{"compound": "Ti4Zn2Al3Ga3", "space_group": "Cm", "method": "HSE", "cell volume [Å³]": 370.4, "number of atoms in the cell": 24}
{"compound": "triclinic P1 S4 Sr1", "space_group": "P-1, no. 2", "method": "r²SCAN+rVV10", "cell volume (12 atoms) [Å³]": 297.5}
{"compound": "tetragonal As1 Ca1 Na1", "space_group": "P4/nmm, no. 129", "method": "r²SCAN+rVV10", "cell volume (6 atoms) [Å³]": 177.8}
{"compound": "monoclinic Mo8 Ta3", "space_group": "C2/m, no. 12", "method": "r²SCAN+rVV10", "cell volume [Å³]": 353.4, "number of formula units Z": 2}
{"compound": "trigonal O8 S2 Sc1 Tl1", "space_group": "P-3m1, no. 164", "method": "r²SCAN+rVV10", "cell volume (Z = 1) [Å³]": 185.3}
{"compound": "tetragonal Ba2 O6 Ta1 Ti1", "space_group": "P4/mmm, no. 123", "method": "r²SCAN", "cell volume [Å³]": 133.4, "number of atoms in the cell": 10}
{"compound": "rhombohedral Mn1 Ta2 V3", "space_group": "R-3m, no. 166", "method": "r²SCAN+rVV10", "cell volume (hexagonal axes) [Å³]": 257.6, "number of atoms in the cell": 18}
{"compound": "zincblende SnGe", "method": "r²SCAN", "cell volume [Å³]": 229.1, "number of formula units Z": 4}
{"compound": "rhombohedral Ni1 Pd1 Si4", "space_group": "R-3m, no. 166", "method": "r²SCAN", "cell volume (hexagonal axes) [Å³]": 261.5, "number of formula units Z": 3, "volume per atom [Å³]": 14.53}
{"compound": "trigonal As3 Ga2 In2 Sb1", "space_group": "P3m1, no. 156", "method": "AM05", "cell volume (8 atoms) [Å³]": 216.9}
{"compound": "α-calcium orthosilicate", "space_group": "P-3m1, no. 164", "method": "rigid-ion Morse (force field)", "cell volume (Z = 2) [Å³]": 184.2}
{"compound": "Hf2ZrN4", "space_group": "Cmcm", "method": "r²SCAN+rVV10", "cell volume [Å³]": 333.2, "number of formula units Z": 4}
{"compound": "Heusler Ru2MnGa", "space_group": "Fm-3m", "method": "B3LYP", "cell volume [Å³]": 221.6, "number of formula units Z": 4}
{"compound": "orthorhombic Mo1 O8 V2 W1", "space_group": "Cmmm, no. 65", "method": "PET-OMat-S (machine-learned potential)", "remark": "doubtful: it relaxed to a cell whose proportions differ from the given one's by over 8%", "cell volume [Å³]": 274.6, "number of formula units Z": 2, "volume per atom [Å³]": 11.44}
{"compound": "monoclinic Cs3 Pa1 Se3", "space_group": "C2/m, no. 12", "method": "r²SCAN+rVV10", "cell volume (Z = 4) [Å³]": 1180}
{"compound": "rhombohedral B2 O6 Pd1 Si1", "space_group": "R-3, no. 148", "method": "GGA-PBEsol", "cell volume (hexagonal axes, 30 atoms) [Å³]": 261.6}